Calculated properties

Crystal & Space group & Functional & Result \\
\hline
Rb$_{2}$NiNp$_{3}$O$_{12}$ & R-3m, No. 166 & r²SCAN & unit cell volume (hexagonal axes, 54 atoms) 916.4 Å³ \\
6H-SiC & P63mc & revPBE & volume of the conventional unit cell 128.1 Å³; number of formula units Z 6; volume per atom 10.68 Å³ \\